## RbCuHF6 in P1
r2SCAN meta-GGA results
maximum local spin magnetic moment μ_spin within a sphere: 0.50 μ_B

## Tl2NpI4Br2 in C2/m
r2SCAN+U results
maximum local spin magnetic moment μ_spin within a sphere: 3.04 μ_B